DFT results

Au2Pd6Ca (P4_2/mnm, tetragonal)
functional: r²SCAN
Vzz at the Ca nucleus: 0.66 ×10²¹ V/m²
η of the EFG at Ca: 0.06
size of the Ca NMR quadrupolar coupling CQ: 0.651 MHz
highest Ca NQR frequency: 0.139 MHz

CmAtO5 (C2/c)
functional: r²SCAN
Vzz at the At nucleus: 45.0 ×10²¹ V/m²
η of the EFG at At: 0.27

Pa3NaRb4Se8 (R-3m, rhombohedral)
functional: r²SCAN+rVV10
Vzz at the Na nucleus: 0.23 ×10²¹ V/m²
η of the EFG at Na: 0.21
size of the Na NMR quadrupolar coupling CQ: 0.566 MHz
highest Na NQR frequency: 0.285 MHz

Ga2ZnRhSc4 (R-3m, rhombohedral)
functional: r²SCAN
Vzz at the Rh nucleus: 2.51 ×10²¹ V/m²
η of the EFG at Rh: 0.00
Vzz at the Zn nucleus: -1.09 ×10²¹ V/m²
η of the EFG at Zn: 0.00
size of the Zn NMR quadrupolar coupling CQ: 3.23 MHz
highest Zn NQR frequency: 0.968 MHz